First-principles data

film of TiN(100) [Fm-3m] on CaNb2O4(100) [Pbcm] by r2SCAN+rVV10 (remark: this method failed a lab check: work of separation) => ideal work of separation (W_sep) 1.21 J/m²